Simulation summary

formula, symmetry, system, functional, BE shift [eV], initial-state CLS [eV], final-state contribution to the CLS [eV]
TmMo6S8, R-3, "Tm 3d level, reference: thulium, in space group 194", r²SCAN, 2.13, 1.40, 0.73